Simulation summary

At the DFT (r2SCAN) level, V₂CuAl₃ [No. 194] shows a mean V Bader volume of 13.6 Å3, a mean Cu Bader volume of 22.6 Å3 and a mean Al Bader volume of 10.4 Å3.

According to r2SCAN+U, InTi₂RuO₅ [No. 6] has a density ρ of 5.49 g/cm³, an E_hull (compound itself excluded from the hull) of 93 meV per atom and an electronic density of states at the Fermi level N(E_F) of 0.14 per eV per atom.

At the r2SCAN+rVV10 level, SrYAgTe3 [P21/m] shows an energy above hull (E_hull) of 0.0 meV per atom, an E_coh per atom of 4.26 eV/atom, a density ρ of 5.89 g/cm³ and a formation enthalpy with spin-orbit coupling of -1.420 eV/atom.

According to r2SCAN+rVV10, boron diselenide (BSe₂) [No. 14] has a mean B Bader volume of 7.6 Å3 and a mean Se Bader volume of 32.1 Å3.